Compound  Space group  Theory  Conduction-band density-of-states effective mass [m0]  Conduction band effective density of states Nc at 300 K [per cm³]  Energy of the next conduction band above the lowest one [eV]  Hole eff. mass [m0]  Valence-band density-of-states effective mass [m0]  Effective valence band density of states (300 K) [per cm³]
rhombohedral SnIn₂SrO₆  R3̄, rhombohedral  r²SCAN  0.35  5.2e+18  3.31  4.2  20  2.2e+21
monoclinic Tl₃KCs₂F₆  C2/m, monoclinic  r²SCAN  2.3  8.7e+19  0.64  5.2  9.6  7.4e+20